We ran r2SCAN meta-GGA on Zr₇Ga₄C₅(0001) [P3̄m1] and found that its E_surf is 1.26 J m-2.
We ran rev-vdW-DF2 on Te(Sn)⁰ in HfSnSe₂Te₂ [P3̄m1] (24-atom cell, from the pure elements) (remark: doubtful: it includes the strain energy of another functional's geometry) and found that its formation energy is 1.04 eV.
When K3ErSi3O8(OH)2 [Pnma] is calculated with r2SCAN meta-GGA, the m*_h,∥c is 4.7 m0.
In the lab, TlAlF4 (tetragonal, P4/mmm) shows a density of 6.09 g/cm³. When TlAlF₄ [C2/c] is calculated with r2SCAN meta-GGA, the E_hull is 0.0 meV/atom, the crystal binding energy relative to isolated atoms is 4.79 eV per atom, the D_calc is 6.25 g/cm3 and the formation enthalpy with spin-orbit coupling is -3.230 eV per atom.
When Tl₂ZnSnSe₄ [I4̄2m] is calculated with HSE12, the electron band mass is 0.35 m0.
When glassy Al₀.₅₈La₀.₄₂O₀.₆₄₄N₀.₅₇₁ is calculated with r2SCAN+rVV10 (remark: a learned potential made the glass), the constant-volume specific heat (harmonic approximation, 500 K) is 0.525 kJ/(kg K) and the constant-volume specific heat (harmonic approximation, 600 K) is 0.545 kJ/(kg K).
When Sc₂Rh₃Al [Cmmm] is calculated with r2SCAN meta-GGA, the C11 is 256 GPa, the C12 is 133 GPa, the C13 is 114 GPa, the C22 is 259 GPa, the C23 is 116 GPa and the C33 is 263 GPa.
We ran r2SCAN meta-GGA on KPr(CO3)2 [C2/c] and found that its effective mass of holes at an angle of 17° to [101] is 3.1 m0, its m*_h,b is 5.2 m0 and its effective mass of holes at an angle of 5° to [101̄] is 17 m0.
We ran r2SCAN+rVV10 on glassy 54ZnO–30GeO₂–16SnO₂ (mol%) (remark: a learned potential made the glass; this method failed its lab check; its conductivities tend to be low) and found that its vibrational thermal conductivity at 600 K in the Allen–Feldman model is 0.819 W/mK.
We ran HSE06 hybrid DFT on NaH₃ZnO₃(100) [P4₂bc] (10.7 Å film) and found that its surface electron affinity (EA) is 2.17 eV.
When orthorhombic Cr₃C₂ (at 600 K) is calculated with r2SCAN meta-GGA (remark: metallic, and in good metals electrons carry most of the heat; the lattice part leaves out scattering by electrons, so may be too high), the κ_L,a is 5.6 W/mK, the κ_L,b is 12 W/mK and the lattice thermal conductivity along the c axis is 5.2 W/mK.
When the (100) surface of BiInS [C2/m] (ending in S over Bi) is calculated with r2SCAN+rVV10, the cleavage energy E_cl is 21.9 meV/Å^2 and the directionally averaged tensile surface stress is 0.1 N/m.